Crystal  Symmetry  Functional  Total spin moment [μB per formula unit]
RbPO2F2  Pnma  r²SCAN  0.00
KIF6  Cmcm  PBE  0.00